tetragonal LaAlSi (I41md, no. 109) / r2SCAN / wavelength (dip in reflectance): 510 nm / reflectance (dip in reflectance): 42 %
cubic La6Si2ON (Fm-3m, no. 225) / r2SCAN / wavelength (dip in reflectance): 440 nm / reflectance (dip in reflectance): 43 %
tetragonal ScZrRuRh (P4mm, no. 99) / r2SCAN / wavelength (dip in reflectance): 440 nm / reflectance (dip in reflectance): 41 %
ScZrRuZn (F-43m) / r2SCAN / wavelength (dip in reflectance): 420 nm / reflectance (dip in reflectance): 37 %